First-principles data

Crystal; Space group; Theory; Remark; Formation energy [eV per atom]
hexagonal Mo6Ru3PtN2 (molybdenum ruthenium platinum nitride); P-6m2; r²SCAN; -; -0.2
tetragonal NpNi2Si2 (neptunium nickel silicide); I4/mmm; r²SCAN; -; -0.7
triclinic C15H13BrN2; P-1; r2SCAN+rVV10; -; 0.0
La3GaAl4O12; Cm; WC; doubtful: it includes the strain energy of another functional's geometry; -3.2
monoclinic chromium tantalate; P2/m; r2SCAN+U; -; -2.8
Zr2TiAl; Fm-3m; r²SCAN; -; -0.2
Y2FeAuC; P4/mmm; r²SCAN; -; -0.6
tetragonal Na2CdSnS4 (sodium cadmium tin sulfide); I-4; HSE06; -; -0.9
monoclinic Li2WO6Te; P21/c; optB86b-vdW; -; -2.0
hexagonal Mo2GaC (molybdenum gallium carbide); P-6m2; HSE06; -; -0.1
monoclinic CdCuCsSeS; C2/m; PET-OMAD-S (machine-learned potential); -; -0.7
Fe7Si; Pm-3; r²SCAN; -; 0.0
cubic intermetallic Ir7Pb; Fm-3m; PBEsol; -; 0.3
orthorhombic MgBeC4 (magnesium beryllium carbide); Cmmm; SCAN; -; 0.5
In7V8WO28; C2; r2SCAN+U; -; -2.2
monoclinic Rb5ClF4; C2/m; r2SCAN+rVV10; -; -2.8
Mg3WP4; P-6m2; r2SCAN+rVV10; -; -0.4
CdGa4As4Se; R3m; r²SCAN; -; -0.5
orthorhombic K4IBrCl2F4; Amm2; SevenNet-0 (machine-learned potential); -; -1.9
rhombohedral RbMn4S8 (rubidium manganese sulfide); R-3m; r²SCAN; -; -0.9
orthorhombic K2BeH4 (potassium beryllium hydride); Pnma; r²SCAN; -; -0.4
hexagonal Sr5Al5Ge (strontium aluminum germanide); P-6m2; r²SCAN; -; -0.4
tetragonal YPd6Ge (yttrium palladium germanide); P4/mmm; r²SCAN; -; -0.6
orthorhombic intermetallic Mg2Y3Au3Zn; Amm2; HSE06; doubtful: it includes the strain energy of another functional's geometry; -0.7